{"compound": "CrO₂Pd delafossite", "system": "(01-12) surface plane, terminated by O over PdCr", "method": "r²SCAN", "μ_loc (topmost Cr atoms) [μ_B]": 2.26}